DFT results

| Crystal | Symmetry | Functional | Result |
|---|---|---|---|
| NbTaLiKO6 | R3 | DFT (PBEsol) | unit-cell volume (hexagonal axes, 30 atoms) 373.0 Å³ |
| Cd-Al compound CdAl3 | P-6m2 | WC | unit cell volume (Z = 1) 70.55 Å³ |
| Co5Ge | P4/mmm | r2SCAN meta-GGA | volume of the unit cell 136.1 Å³; number of atoms in the cell 12; volume per atom 11.34 Å³ |
| La4Lu2O9 (lanthanum lutetium oxide) | P3m1 | DFT (PBEsol) | unit-cell volume 222.4 Å³; number of atoms in the cell 15 |
| Rb4U3O10 | Cmmm | r2SCAN+U | unit cell volume 1184 Å³; number of atoms in the cell 68; volume per atom 17.41 Å³ |
| FrIF | R-3m | r2SCAN+rVV10 | unit-cell volume (hexagonal axes, Z = 6) 744.5 Å³ |
| SnBi2Te4 (tin bismuth telluride) | I-4m2 | DFT (PBE) | unit-cell volume 502.6 Å³; number of atoms in the cell 14 |
| Mg-Co-Al compound MgCo3Al2 | P4/mmm | PET-OMat-S (machine-learned potential) | unit cell volume 73.64 Å³; number of atoms in the cell 6 |
| Al-Co compound Al2Co | P4/mmm | DFT-LDA | volume of the conventional unit cell (3 atoms) 42.49 Å³ |
| Y3C | Immm | PET-OMAD-S (machine-learned potential) | volume of the unit cell 197.2 Å³; number of formula units Z 2 |
| AuCu3-type Pt3Lu | - | RPBE | unit cell volume 69.64 Å³; number of formula units Z 1 |
| KDyS2 (potassium dysprosium sulfide) | R-3m | r2SCAN meta-GGA | conventional cell volume (hexagonal axes) 309.5 Å³; number of atoms in the cell 12 |
| barium tritelluride | P-42_1m | r2SCAN+rVV10 | unit-cell volume (8 atoms) 281.4 Å³ |
| La-Ac-In compound La5AcIn2 | I4/mmm | DFT (PBEsol) | unit-cell volume 504.6 Å³; number of atoms in the cell 16; volume per atom 31.54 Å³ |
| GaInAsSb | P3m1 | DFT (PBE) | unit cell volume 119.6 Å³; number of formula units Z 1 |
| orthorhombic SiP | Cmc21 | r2SCAN meta-GGA | conventional cell volume 1048 Å³; number of formula units Z 24 |
| ZnSc2S4 | Fd-3m | B3LYP | unit cell volume 1202 Å³; number of atoms in the cell 56; volume per atom 21.46 Å³ |
| GeSnO2 | P4mm | rev-vdW-DF2 | volume of the conventional unit cell 64.04 Å³; number of formula units Z 1 |
| AlInGa3P5 (aluminum indium gallium phosphide) | Cm | DFT (PBEsol) | volume of the unit cell 845.8 Å³; number of atoms in the cell 40; volume per atom 21.14 Å³ |
| WNi2Au | P4/mmm | MACE-MPA-0 (machine-learned potential) | unit cell volume (Z = 1) 56.47 Å³; volume per atom 14.12 Å³ |
| TaZrLaSrO4N2 | Pc | HSE06 hybrid DFT | unit cell volume 538.8 Å³; number of formula units Z 4 |
| Ca2AgN | Cmcm | DFT (PBEsol) | unit cell volume (Z = 4) 313.8 Å³ |
| C16H12O3 | P21 | r2SCAN+rVV10 | volume of the unit cell 568.5 Å³; number of formula units Z 2 |
| copper(I) sulfide | F-43m | PET-MAD-S 1.6 (machine-learned potential) | unit-cell volume (Z = 4) 173.0 Å³ |